First-principles data

Ca2RhN2 [I4/mmm] by DFT-r2SCAN → average on-site plus induced spin moment μ_s per Rh 0.93 μ_B
BiMnS5Sr2 [Cmc21] by DFT-r2SCAN → average on-site plus induced spin moment μ_s per Mn 4 μ_B
Ti6PdPt [Pm-3] by DFT-r2SCAN → average on-site plus induced spin moment μ_s per Ti 0.55 μ_B
F6OsRa [R-3m] by DFT-r2SCAN → average on-site plus induced spin moment μ_s per Os 2 μ_B
C10H24Mn2O14 [P-1] by r²SCAN+rVV10 → average on-site plus induced spin moment μ_s per Mn 5 μ_B
Sr2FeSnO6 [Fm-3m] by DFT-r2SCAN → average on-site plus induced spin moment μ_s per Fe 3.98 μ_B
LaO12Ti4Zn3 [Im-3] by DFT-r2SCAN → average on-site plus induced spin moment μ_s per Ti 0.20 μ_B
Co2Ga3Mg [Cmcm] by DFT-r2SCAN (remark: The state that began with all its spins parallel has lost its moments, and lies 24 meV per spin above this order in r2SCAN, which is far less than parallel spins do in the model. So its spins don't follow the model, and none of these values can be relied on) → average on-site plus induced spin moment μ_s per Co 0.69 μ_B
K3LiO4Rh [C2/c] by DFT-r2SCAN → average on-site plus induced spin moment μ_s per Rh 3 μ_B